DFT results

According to r²SCAN, Ba2LuPO6 in Fm-3m has a volume of the unit cell (40 atoms) of 504.5 Å³. At the r²SCAN level, ZnHf2 in I4/mmm, No. 139 shows a volume of the unit cell of 116.6 Å³ and a number of formula units Z of 2. According to vdW-DF-C09, Al2ZnPtCa in I4mm, No. 107 has a volume of the unit cell of 189.5 Å³ and a number of atoms in the cell of 10. According to r2SCAN+rVV10, Ni5Ti in Cmmm, No. 65 has a volume of the unit cell of 131.6 Å³ and a number of atoms in the cell of 12.